Simulation summary

r2SCAN run on cubic LaYCuGa (F-43m) finished: CIE 1976 lightness = 76, CIE 1976 a* coordinate = 1, b* = -1, C* (CIELAB color) = 1
r2SCAN+U run on cubic EuCrAmZrO6 (F-43m) finished: magnetization M = 1.60 Bohr magnetons per atom
r2SCAN run on orthorhombic Hf2Sn (Cmmm) finished: interband ε_2 averaged over 800–2500 nm = 40
r2SCAN run on Hf4GaGe7 (I-4m2) finished: average net Bader charge per Hf atom = 1.48 e, average net Bader charge per Ga atom = -0.23 e, average net Bader charge per Ge atom = -0.81 e
r2SCAN+rVV10 shifted to the HSE06 gap run on monoclinic C12H11Br2CuN3 (P21) finished: real part of the refractive index for E ∥ b at 589 nm = 1.69, refractive index n at 5° from [100] (λ = 589 nm) = 1.92, refractive index at 589 nm nearly normal to the ab plane = 2.11
r2SCAN shifted to the HSE06 gap with spin–orbit coupling run on rhombohedral K2PbGeCl6 (R3) finished: refractive index n (λ → ∞) = 1.91, high-frequency dielectric constant ε_∞ = 3.65, refractive index n (λ = 589 nm) = 2.00, birefringence in the long-wavelength limit = 0.044, refractive-index anisotropy at 589 nm = 0.054, Abbe number = 13
r2SCAN run on cubic BaSrCaWO6 (F-43m) (remark: has imaginary modes; without LO-TO splitting) finished: ω_max(Γ) = 861 cm^-1
r2SCAN run on monoclinic V2Pd3Pt4 (C2/m) (remark: metallic, and in good metals electrons carry most of the heat) finished: K/G = 2.29, v_l = 4.79 km/s, transverse elastic wave velocity v_t = 2.52 km/s, average sound velocity = 2.81 km/s, characteristic Debye temperature Θ = 343 K, minimum lattice thermal conductivity κ_min = 0.91 W/(m·K)
r2SCAN run on Co2RuZnN (P4/mmm) finished: unscreened Drude ħω_p = 2.71 eV, minimum unscreened ħω_p over polarizations = 2.64 eV, lowest plasmon frequency = 13.90 eV, negative of the ratio of the real to the imaginary part of the permittivity at 633 nm = 0.17, total solar absorptance of an opaque surface = 43 %, T_vis of a 10 nm film = 27 %
r2SCAN+rVV10 run on Ba3MgNb2O9 (10-12)/InP (100) junction, fit 2 finished: work of separation = 0.944 J/m², shortest distance across the interface = 2.23 Å, interface dipole = -1.05 eV
r2SCAN run on tetragonal Nb7V (I4/mmm) finished: logarithmic volume derivative of the magnetic moment = 3.91, bulk modulus = 162 GPa
PET-OMAD-S (machine-learned potential) run on tetragonal PbSiGe6 (I-4), (001)-plane biaxial strain: +1% (remark: without LO-TO splitting) finished: ω_max(Γ) = 343 cm^-1
HSE06 run on tetragonal NpCl4(101) surface (I41/amd), top layer Cl, then Cl and 2 Cl, from the bulk band edges finished: surface ionization energy = 8.53 eV
PET-OMat-S (machine-learned potential) run on hexagonal VAs2 (P6422) finished: lowest Γ-point phonon frequency excluding acoustic modes (imaginary reported as negative) = 15.14 cm^-1
r2SCAN with spin–orbit coupling run on Sr2AlSbO6 (Fm-3m), electrons finished: Seebeck coefficient at 900 K and a carrier concentration of 1e+18 cm⁻³ = -495 μV/K, Seebeck coefficient at 900 K and a carrier concentration of 1e+19 cm⁻³ = -300 μV/K, Seebeck coefficient at 900 K and a carrier concentration of 1e+20 cm⁻³ = -126 μV/K
HSE06 run on rhombohedral Mg2ScVO6 (R3) finished: computed smallest direct gap = 3.904 eV
r2SCAN run on orthorhombic Cu9Ag (Pmmm) finished: interband ε_2 at 3 eV = 6.4, interband ε_2 at 5 eV = 6.5
r2SCAN+rVV10 run on amorphous In0.1Ge0.05S0.85 (remark: a learned potential made the glass; its conductivities tend to be high) finished: k_min(300 K) in the Cahill-Pohl model = 0.35 W/(m·K), Cahill–Pohl κ_min(T → ∞) = 0.36 W/(m·K), longitudinal sound speed c_L = 2.77 km/s, transverse speed of sound = 1.49 km/s
HSE06 run on 4H-SiC (P63mc), S on C's site next to interstitial H (remark: S_C–H_i(+3) is lower with its parts further apart) finished: metastable (3+/2+) level relative to the valence band maximum = 1.28 eV, metastable (3+/2+) level's depth below the conduction band minimum = 1.86 eV
r2SCAN run on rhombohedral Zr3Fe8Co (R3m) finished: computed band gap = 0.00 eV
r2SCAN run on Mg4PtSi2 (R-3m) finished: C11 = 112 GPa, C12 = 46.7 GPa, C13 = 32.0 GPa, C33 = 174 GPa, C44 = 33.5 GPa, C14 = -1.3 GPa
PBEsol run on rock-salt PuSb(001) surface, film thickness 15.3 Å finished: ⟨d_NN⟩ = 3.052 Å, vertical distance between the film's topmost and bottommost nuclei = 12.51 Å, minimum distance between any two atoms = 3.019 Å
AM05 run on orthorhombic SiGe (Fmmm), (001)-plane biaxial strain: -1% finished: strain-induced change in total energy = 2.008 meV/atom, mean in-plane normal stress in the tension-positive convention = -1.401 GPa
r2SCAN run on orthorhombic BaSr2FeO5 (Immm), FM spin arrangement finished: formation enthalpy = -2.56 eV/atom